Computed values

- InGaTeSe in Pnma, #62: r²SCAN conventional cell volume 506.7 Å³, number of formula units Z 4
- CsCl-type LaZn: r²SCAN volume of the unit cell (2 atoms) 52.91 Å³
- RbFe$_{2}$AuI$_{8}$ in C2/m, #12: r²SCAN+U+rVV10 cell volume (24 atoms) 973.2 Å³, volume per atom 40.55 Å³
- KLaTi$_{2}$O$_{6}$ in P4/mmm, #123: SevenNet-0 (machine-learned potential) unit-cell volume 122.3 Å³, number of atoms in the cell 10
- CsYCdSe$_{3}$ in Cmcm, #63: r²SCAN+rVV10 volume of the conventional unit cell (24 atoms) 746.4 Å³
- TiGaAl2As4 in P-4m2: rVV10 conventional cell volume (8 atoms) 194.4 Å³
- Y$_{2}$Ga$_{2}$GeSi in Amm2, #38: r²SCAN unit cell volume (12 atoms) 240.6 Å³
- Tl(IO$_{3}$)(SeO$_{4}$) in P1, #1: r²SCAN+rVV10 unit-cell volume (10 atoms) 142.1 Å³
- Cs$_{2}$TeSe$_{4}$ in C2/m, #12: r²SCAN+rVV10 unit cell volume (14 atoms) 491.7 Å³, volume per atom 35.12 Å³
- cubic strontium titanium trioxide in Pm$\bar{3}$m, #221: rSCAN volume of the conventional unit cell (Z = 1) 59.66 Å³
- MgAlH5 in C2221: HSE06 unit cell volume (Z = 4) 248.6 Å³
- double perovskite Cs$_{2}$KInF$_{6}$: r²SCAN volume of the conventional unit cell (40 atoms) 794.4 Å³
- Sr2InTaO6 in P21/c: PBE volume of the conventional unit cell 275.6 Å³, number of atoms in the cell 20
- AuNi$_{2}$In in I$\bar{4}$m2, #119: HSE06 cell volume V (8 atoms) 115.8 Å³
- LiCrS in F$\bar{4}$3m, #216: r²SCAN unit cell volume (12 atoms) 191.9 Å³
- MoSb$_{2}$ in Pnnm, #58: LDA unit cell volume 137.4 Å³, number of atoms in the cell 6
- CeFe2Ge2 in I4/mmm: r²SCAN cell volume V 176.0 Å³, number of atoms in the cell 10
- Sr$_{3}$SnGe$_{2}$F$_{18}$ in Immm, #71: HSE06 volume of the conventional unit cell 938.8 Å³, number of atoms in the cell 48, volume per atom 19.56 Å³
- PdNiSi in P4/nmm, #129: PBEsol unit cell volume (6 atoms) 74.50 Å³
- PtTe in R-3m: rev-vdW-DF2 unit cell volume (hexagonal axes) 293.2 Å³, number of atoms in the cell 12
- CuInSSe in Cc: SevenNet-0 (machine-learned potential) unit cell volume 375.7 Å³, number of atoms in the cell 16
- BaRh$_{2}$P$_{2}$ in I4/mmm, #139: SevenNet-0 (machine-learned potential) volume of the unit cell (Z = 2) 206.1 Å³
- Hg$_{2}$Ga$_{2}$S$_{5}$ in C2, #5: r²SCAN volume of the conventional unit cell (18 atoms) 424.4 Å³
- LiBOF$_{2}$ in Pna2$_{1}$, #33: PBE unit cell volume 223.0 Å³, number of formula units Z 4
- Co2TaSi in Fm-3m: r²SCAN unit-cell volume 200.2 Å³, number of formula units Z 4, volume per atom 12.51 Å³
- Ba$_{2}$BiInSe$_{5}$ in Cmc2$_{1}$, #36: HSEsol unit-cell volume 1069 Å³, number of formula units Z 4, volume per atom 29.70 Å³
- CuSiP$_{2}$ in I$\bar{4}$2d, #122: r²SCAN unit cell volume 283.0 Å³, number of formula units Z 4, volume per atom 17.69 Å³
- Ga$_{3}$S$_{4}$ in P$\bar{1}$, #2: r²SCAN+rVV10 unit cell volume (42 atoms) 910.1 Å³, volume per atom 21.67 Å³
- barium tetrathiophosphate (Ba$_{3}$P$_{2}$S$_{8}$) in P$\bar{3}$m1, #164: r²SCAN+rVV10 cell volume (Z = 1) 329.3 Å³, volume per atom 25.33 Å³
- Pb$_{2}$Zn$_{2}$S$_{3}$Te in Pm, #6: PBEsol cell volume (8 atoms) 205.1 Å³, volume per atom 25.64 Å³
- Sr$_{2}$HfTiO$_{6}$ in I4/m, #87: WC volume of the conventional unit cell (20 atoms) 252.4 Å³, volume per atom 12.62 Å³
- NaVSe$_{2}$ in R$\bar{3}$m, #166: PBEsol conventional cell volume (hexagonal axes) 243.6 Å³, number of formula units Z 3